DFT results

When BaRu₂O₆ (P-31m) (at 300 K) is calculated with r2SCAN, the median MFP of heat-carrying phonons is 16 nm, the v_median of heat-carrying phonons is 2.5 km/s and the median lifetime of heat-carrying phonons is 8.0 ps.
We ran r2SCAN on LiGdAuIn (F-43m) and found that its energy above the convex hull is 0.0 meV per atom, its E_coh per atom is 3.54 eV/atom, its ρ_calc is 9.74 g cm⁻³ and its formation energy per atom including spin-orbit coupling is -0.706 eV/atom.
We ran r2SCAN on KCaBe2(BO3)2F (P-31c) and found that its energy above the convex hull is 0.0 meV per atom, its E_coh per atom is 6.11 eV/atom and its ρ_calc is 2.78 g cm⁻³.
When F on O's site next to interstitial O in HfZrO4 (Pc) (an ordered alloy) is calculated with PBE0 (remark: the host may rearrange around F_O–O_i(+1); F_O–O_i(-1) has rearranged away from the named sites), the (-/+) transition level above the valence band is 2.27 eV.
When Zr (zirconium) (Fm-3m) is calculated with r2SCAN, the interstitial electron count per f.u. is 0.03.
We ran r2SCAN+rVV10 on LaInAs (P4/nmm) and found that its shear modulus is 29.8 GPa, its Young's modulus of elasticity is 77.0 GPa, its transverse contraction ratio is 0.29, its ρ_calc is 6.45 g cm⁻³, its bulk modulus of elasticity is 61.9 GPa and its universal elastic anisotropy index is 3.0.
When CaSn₄Se₅ (Immm) is calculated with r2SCAN+rVV10 shifted to the HSE06 gap, the static refractive index n(0) is 4.75, the electronic dielectric constant is 22.6, the refractive index n (λ = 589 nm) is 4.84, the birefringence Δn at long wavelengths is 0.837, the optical birefringence at 589 nm is 0.582 and the photon energy at which the direct absorption coefficient reaches 1 μm⁻¹ is 0.55 eV.
When NbV₂B₆ (P6/mmm) is calculated with r2SCAN, the interband part of Im ε(ω) at a photon energy of 3 eV is 12 and the interband part of Im ε(ω) at a photon energy of 5 eV is 9.6.
We ran PBEsol on the (211) surface of La2Zn5Al (Amm2) and found that its γ_surf is 1.12 J m-2.
When the (1 1 0) surface plane of Ni₄Cu₅ (I4/mmm) (10.5 Å film) is calculated with r2SCAN+rVV10, the net magnetic moment μ is 0.26 μ_B/atom.
When La₂AgAuIn₂Ga₄ (C2) (-0.8% biaxial strain in the (001) plane) is calculated with PBEsol (remark: without LO-TO splitting), the highest-frequency Γ mode without LO–TO splitting is 238 1/cm.
We ran r2SCAN+U on β-MnO2 (P42/mnm) and found that its μ₀M (noncollinearity allowed) is 0.00 T and its ΔE = E(FM) − E(lowest order, noncollinear included) is 32 meV per magnetic atom.
We ran r2SCAN on CaYCuSe₃ (Cmcm) (remark: has imaginary modes) and found that its largest imaginary phonon frequency is -20 1/cm, its maximum phonon frequency is 243 1/cm and its frequency of the uppermost LO branch as q → 0 is 243 1/cm.
When Co₂Al₂SiGe (Imma) is calculated with r2SCAN, the net magnetic moment μ is 0.17 μ_B/atom.
When Se vacancy in WMoSe4 (P-3m1) (site 2d at 1/3 2/3 0.44, in the growth that favours it most) is calculated with r2SCAN+rVV10 with HSE06 band edges, the defect formation energy ΔHD,q (q = 0, EF = EV) is 2.15 eV and the defect formation energy ΔHD,q (q = -1, EF = EV) is 3.04 eV.
When the (110) surface of Sc5Al3 (P4/mmm) (8.8 Å film) is calculated with PET-OMAD-S (machine-learned potential), the γ_surf is 1.25 J m-2.
We ran HSE06 on InAl₄As₄Sb (R3m) (remark: doubtful: it includes the strain energy of another functional's geometry) and found that its formation energy from the elements is -0.49 eV/atom.
When a NiSi₂(111) contact to MoSe₂ monolayer is calculated with r2SCAN+rVV10 with HSE06 band edges (remark: this method failed a lab check: a barrier's change between two contacts, against spectra), the Schottky barrier Φn is 0.71 eV and the Schottky barrier Φp is 1.095 eV.
We ran r2SCAN on Cu₃B₂P₂O₉(HPO₄)(OH)₂ (Cc) and found that its C11 is 247 GPa, its C12 is 91.5 GPa, its C13 is 63.9 GPa, its C22 is 150 GPa, its C23 is 55.8 GPa and its C33 is 159 GPa.
When Li₃CeY₂Te₆ (C2/m) is calculated with r2SCAN+rVV10, the mean atomic volume is 29.2 Å³/atom.
When holes in Ta₂PtSe₇ (C2/m) is calculated with r2SCAN+SOC (remark: The undoped crystal's own electrons and holes change the coefficient by 10 μV/K or more up to 10²⁰ per cm³ at 300 K, up to 10²¹ at 600 K and up to 10²¹ at 900 K, and the second set's often at heavier doping and lower temperature too. Those values, of which some even have their sign reversed, hang on the overlap, and on giving electrons and holes the same relaxation time. r2SCAN can close a real gap. HSE06 gives these bands no gap), the thermoelectric power at 900 K and a carrier density of 1e+18 cm⁻³ is -11 μV/K, the thermoelectric power at 900 K and a carrier density of 1e+19 cm⁻³ is -11 μV/K, the thermoelectric power at 900 K and a carrier density of 1e+20 cm⁻³ is -7 μV/K and the thermoelectric power at 900 K and a carrier density of 1e+21 cm⁻³ is 44 μV/K.
When Na₂RaFeV₂O₈ (C2/m) is calculated with r2SCAN+U, the formation energy from the elements is -2.45 eV/atom.
When UOBr₃ (uranium oxide tribromide) (P4₂/mnm) is calculated with r2SCAN+rVV10 shifted to the HSE06 gap, the refractive index perpendicular to the c axis at 589 nm is 2.21 and the refractive index for 589 nm light polarised parallel to the c-axis is 1.99.
When the (0 1 0) surface plane of TaPt₅ (Cmmm) (11.8 Å film) is calculated with EAM (force field), the γ_surf is 1.88 J m-2.
We ran r2SCAN on Cs₃Au₂Br (P4/mmm) and found that its hole eff. mass (ab plane) is 0.43 m0 and its hole effective mass along the c axis is 0.71 m0.
When the (1 1 0) surface plane of perovskite SrVO₃ (a half-occupied layer of O termination above SrVO) is calculated with r2SCAN, the work function is 4.13 eV.
When the (11-1) surface of TiGe2O6 (C2/c) (ending in O over Ge, from the bulk band edges) is calculated with r2SCAN, the E_vac − E_CBM is 4.74 eV.
When AgInGeSe₄ (I-4) (+1.5% uniaxial strain along [001]) is calculated with r2SCAN+D3(BJ), the strain energy per atom is 0.519 meV per atom and the axial stress under uniaxial loading (tensile positive) is 0.435 GPa.
When the (11-20) surface plane of Ti₂InN MAX phase (4.6 Å film) is calculated with r2SCAN, the average nearest-neighbor distance is 2.212 Å, the z_max − z_min of the slab's atomic positions is 3.288 Å and the shortest interatomic distance is 1.932 Å.
When ZrS2 (R-3m) (+2% biaxial strain in the (0001) plane) is calculated with v2-sregTM, the theoretical lowest direct bandgap is 1.508 eV.
When Ir3Te2Se4 (C2/m) is calculated with r2SCAN, the Se 4p orbital occupancy per atom is 4.2 and the mean energy of the filled selenium 4p states measured from the Fermi level is -4.61 eV.
When CaRh₂B₂N (I4/mmm) is calculated with r2SCAN, the ρλ along the worst axis is 34.8 ×10⁻¹⁶ Ω m².